First-principles data

| Formula | Symmetry | Functional | Result |
|---|---|---|---|
| LaY$_2$Ag$_6$ | P6/mmm | DFT-r2SCAN | ε$_2$^inter(3 eV) 6.6; ε$_2$^inter(5 eV) 5.5 |
| MgHf$_2$ | I4/mmm | DFT-r2SCAN | ε$_2$^inter(3 eV) 17; ε$_2$^inter(5 eV) 5.0 |
| Co$_7$Ni$_9$ | Pm$\bar{3}$m | DFT-r2SCAN | ε$_2$^inter(0.5 eV) 51; ε$_2$^inter(0.75 eV) 34; ε$_2$^inter(1 eV) 26; ε$_2$^inter(1.25 eV) 15; ε$_2$^inter(1.5 eV) 14; ε$_2$^inter(2 eV) 16 |
| Zn$_{17}$Ga$_2$ | R$\bar{3}$m | DFT-r2SCAN | ε$_2$^inter(3 eV) 8.5; ε$_2$^inter(5 eV) 1.8 |
| MgAu$_2$Zn | P6$_3$/mmc | DFT-r2SCAN | ε$_2$^inter(0.5 eV) 85; ε$_2$^inter(0.75 eV) 45; ε$_2$^inter(1 eV) 21; ε$_2$^inter(1.25 eV) 16; ε$_2$^inter(1.5 eV) 12; ε$_2$^inter(2 eV) 5.5 |
| Ta$_3$NiB$_7$ | Cmcm | DFT-r2SCAN | ε$_2$^inter(3 eV) 14; ε$_2$^inter(5 eV) 9.9 |
| Ti$_2$MnFe | P4/mmm | DFT-r2SCAN | ε$_2$^inter(3 eV) 19; ε$_2$^inter(5 eV) 9.5 |
| AuCdSb | F$\bar{4}$3m | DFT-r2SCAN | ε$_2$^inter(0.5 eV) 22; ε$_2$^inter(0.75 eV) 22; ε$_2$^inter(1 eV) 17; ε$_2$^inter(1.25 eV) 20; ε$_2$^inter(1.5 eV) 19; ε$_2$^inter(2 eV) 20 |
| Ca$_2$Mg$_5$Ag$_4$ | Fmmm | DFT-r2SCAN | ε$_2$^inter(3 eV) 4.6; ε$_2$^inter(5 eV) 2.7 |
| LaPd$_8$ | I4/mmm | DFT-r2SCAN | ε$_2$^inter(3 eV) 11; ε$_2$^inter(5 eV) 8.5 |
| Zr$_2$IrAl$_3$ | R$\bar{3}$m | DFT-r2SCAN | ε$_2$^inter(0.5 eV) 63; ε$_2$^inter(0.75 eV) 44; ε$_2$^inter(1 eV) 40; ε$_2$^inter(1.25 eV) 31; ε$_2$^inter(1.5 eV) 30; ε$_2$^inter(2 eV) 23 |
| Sr$_2$Cu$_4$Al$_5$ | Fmmm | DFT-r2SCAN | ε$_2$^inter(0.5 eV) 41; ε$_2$^inter(0.75 eV) 36; ε$_2$^inter(1 eV) 33; ε$_2$^inter(1.25 eV) 26; ε$_2$^inter(1.5 eV) 26; ε$_2$^inter(2 eV) 19 |